YGe2 [Cmmm] / r2SCAN / pressure dependence ∂νi/∂P of the highest-frequency vibration: 4.7 cm-1/GPa / Gruneisen parameter of the highest phonon mode: 1.47 / minimum mode Grüneisen parameter for frequencies at or above 50 cm-1: 0.7 / B: 76 GPa
zavaritskite (bismuth oxyfluoride) / r2SCAN / pressure dependence ∂νi/∂P of the highest-frequency vibration: 3.7 cm-1/GPa / Gruneisen parameter of the highest phonon mode: 0.69 / minimum mode Grüneisen parameter for frequencies at or above 50 cm-1: 0.69 / B: 101 GPa